DFT results

compound  theory  remark  electronic contribution to the film's out-of-plane dielectric constant
BaF$_{2}$ (111) on δ-NbN (100)  r2SCAN+rVV10  this method missed its lab check  2.30
BaZrO$_{3}$ (110) on NiSi$_{2}$ (110)  r2SCAN+rVV10  this method missed its lab check  4.51
cubic C (100) on MoN (10$\bar{1}$0)  r2SCAN+rVV10  this method missed its lab check  5.81
hexagonal BN (0001) on ZrS$_{2}$ monolayer  r2SCAN+rVV10  this method missed its lab check  2.72
La$_{2}$SiO$_{5}$ (010) on Mo (100)  r2SCAN+rVV10  this method missed its lab check  3.66